Q: What does r²SCAN+rVV10 give for SrLaGaS4 (P21/m)?
A: The mean Sr Bader volume is 19.2 Å3, the mean La Bader volume is 20.9 Å3, the mean Ga Bader volume is 11.4 Å3 and the mean S Bader volume is 29.7 Å3.

Task: estimate the r2SCAN result for TiNb2 (I4/mmm).
Answer: mean Ti Bader volume 12.8 Å3 and mean Nb Bader volume 20.1 Å3

Q: What does r2SCAN give for CaMnGa4 (Pmma)?
A: The mean Ca Bader volume is 14.0 Å3, the mean Mn Bader volume is 14.5 Å3 and the mean Ga Bader volume is 20.1 Å3.

Q: What does r2SCAN give for monoclinic MgAgBaF6 (C2/m)?
A: The mean Ag Bader volume is 15.5 Å3, the mean Ba Bader volume is 25.7 Å3, the mean Mg Bader volume is 4.4 Å3 and the mean F Bader volume is 14.6 Å3.

Q: What does r2SCAN give for tetragonal GaNb4B (P4/mcc)?
A: The mean Nb Bader volume is 16.0 Å3, the mean Ga Bader volume is 16.8 Å3 and the mean B Bader volume is 11.5 Å3.

Task: estimate the r2SCAN result for SrSc2S4 (Pnma).
Answer: mean Sr Bader volume 18.0 Å3, mean Sc Bader volume 10.2 Å3 and mean S Bader volume 28.4 Å3

Task: estimate the r²SCAN+rVV10 result for RbCrP2Se4S3 (C2).
Answer: mean Rb Bader volume 29.2 Å3, mean Cr Bader volume 10.5 Å3, mean P Bader volume 12.8 Å3, mean Se Bader volume 32.3 Å3 and mean S Bader volume 29.0 Å3

Q: What does r2SCAN give for MgHf2Rh4Sn (R-3m)?
A: The mean Mg Bader volume is 5.2 Å3, the mean Hf Bader volume is 12.9 Å3, the mean Rh Bader volume is 20.8 Å3 and the mean Sn Bader volume is 16.9 Å3.

Q: What does r2SCAN give for K2MnCr2S6 (C2/m)?
A: The mean K Bader volume is 21.2 Å3, the mean Mn Bader volume is 9.3 Å3, the mean Cr Bader volume is 9.7 Å3 and the mean S Bader volume is 26.9 Å3.

Q: What does r2SCAN give for monoclinic ZnPt5Ti6 (C2/m)?
A: The mean Ti Bader volume is 10.1 Å3, the mean Pt Bader volume is 21.7 Å3 and the mean Zn Bader volume is 15.2 Å3.

Task: estimate the r2SCAN result for monoclinic Zn2Au2Sc (P2_1/m).
Answer: mean Sc Bader volume 10.4 Å3, mean Au Bader volume 22.6 Å3 and mean Zn Bader volume 14.1 Å3

Task: estimate the r2SCAN result for monoclinic PtMgPr2O6 (P2_1/c).
Answer: mean Pr Bader volume 16.5 Å3, mean Mg Bader volume 4.4 Å3, mean Pt Bader volume 12.0 Å3 and mean O Bader volume 12.3 Å3

Q: What does r²SCAN+rVV10 give for tetragonal K3RbTe2 (P-4m2)?
A: The mean Rb Bader volume is 32.5 Å3, the mean K Bader volume is 25.9 Å3 and the mean Te Bader volume is 71.3 Å3.

Task: estimate the r2SCAN result for monoclinic InMn2Na3Se6 (C2/m).
Answer: mean Na Bader volume 9.6 Å3, mean Mn Bader volume 11.6 Å3, mean In Bader volume 16.3 Å3 and mean Se Bader volume 33.3 Å3

Q: What does r²SCAN+rVV10 give for monoclinic Hg3CsCl7 (C2/m)?
A: The mean Cs Bader volume is 36.2 Å3, the mean Hg Bader volume is 22.1 Å3 and the mean Cl Bader volume is 28.9 Å3.

Task: estimate the r²SCAN+U result for rhombohedral Fe3CrSn2P6O24 (R3).
Answer: mean Fe Bader volume 7.9 Å3, mean Cr Bader volume 7.4 Å3, mean Sn Bader volume 16.2 Å3, mean P Bader volume 2.8 Å3 and mean O Bader volume 15.4 Å3

Task: estimate the r²SCAN+rVV10 result for monoclinic GaTl2KI4 (P2/m).
Answer: mean K Bader volume 21.8 Å3, mean Tl Bader volume 33.9 Å3, mean Ga Bader volume 26.2 Å3 and mean I Bader volume 51.9 Å3

Q: What does r2SCAN give for hexagonal Al5C3N (P6_3/mmc)?
A: The mean Al Bader volume is 4.2 Å3, the mean C Bader volume is 20.8 Å3 and the mean N Bader volume is 16.3 Å3.

Q: What does r²SCAN+U give for trigonal CsFeSe2O8 (P-3m1)?
A: The mean Cs Bader volume is 36.2 Å3, the mean Fe Bader volume is 7.4 Å3, the mean Se Bader volume is 8.4 Å3 and the mean O Bader volume is 17.1 Å3.

Task: estimate the r2SCAN result for Hf2Fe (Fd-3m).
Answer: mean Hf Bader volume 17.5 Å3 and mean Fe Bader volume 19.7 Å3

Q: What does r2SCAN give for MgRhZn (Amm2)?
A: The mean Mg Bader volume is 5.4 Å3, the mean Rh Bader volume is 23.8 Å3 and the mean Zn Bader volume is 14.5 Å3.

Q: What does r2SCAN give for rhombohedral Zr3NiS6 (R-3)?
A: The mean Ni Bader volume is 10.9 Å3, the mean Zr Bader volume is 12.6 Å3 and the mean S Bader volume is 24.7 Å3.

Task: estimate the r2SCAN result for K3Tb2DyO6 (C2/m).
Answer: mean K Bader volume 18.6 Å3, mean Tb Bader volume 14.3 Å3, mean Dy Bader volume 13.8 Å3 and mean O Bader volume 16.0 Å3

Task: estimate the r²SCAN+rVV10 result for monoclinic C5H7NO5S (P2_1/c).
Answer: mean C Bader volume 9.4 Å3, mean H Bader volume 3.8 Å3, mean O Bader volume 16.7 Å3, mean N Bader volume 12.7 Å3 and mean S Bader volume 3.6 Å3

Q: What does r²SCAN+rVV10 give for monoclinic AmCs3O2Cl4 (C2/c)?
A: The mean Cs Bader volume is 37.5 Å3, the mean Am Bader volume is 16.7 Å3, the mean O Bader volume is 17.2 Å3 and the mean Cl Bader volume is 35.2 Å3.

Q: What does r2SCAN give for monoclinic AlAu2Ca2 (C2/c)?
A: The mean Ca Bader volume is 14.8 Å3, the mean Au Bader volume is 34.2 Å3 and the mean Al Bader volume is 18.6 Å3.

Q: What does r2SCAN give for Nb3V4W2 (P-3m1)?
A: The mean Nb Bader volume is 16.2 Å3, the mean V Bader volume is 11.7 Å3 and the mean W Bader volume is 21.4 Å3.

Q: What does r2SCAN give for tetragonal ZnPtPdFe (I-4m2)?
A: The mean Fe Bader volume is 10.4 Å3, the mean Pd Bader volume is 15.9 Å3, the mean Pt Bader volume is 19.0 Å3 and the mean Zn Bader volume is 10.7 Å3.

Q: What does r2SCAN give for tetragonal PdNi3Y2As4 (P-4m2)?
A: The mean Y Bader volume is 15.3 Å3, the mean Ni Bader volume is 13.3 Å3, the mean Pd Bader volume is 18.1 Å3 and the mean As Bader volume is 19.3 Å3.

Q: What does r2SCAN give for orthorhombic Al2Pd5Ba (Immm)?
A: The mean Ba Bader volume is 24.4 Å3, the mean Pd Bader volume is 21.8 Å3 and the mean Al Bader volume is 7.1 Å3.

Task: estimate the r2SCAN result for trigonal Sc3P2S (P-3m1).
Answer: mean Sc Bader volume 10.6 Å3, mean P Bader volume 26.7 Å3 and mean S Bader volume 25.8 Å3

Q: What does r2SCAN give for hexagonal Al3CuNb3Si2 (P-62m)?
A: The mean Nb Bader volume is 15.6 Å3, the mean Cu Bader volume is 21.5 Å3, the mean Al Bader volume is 7.3 Å3 and the mean Si Bader volume is 21.5 Å3.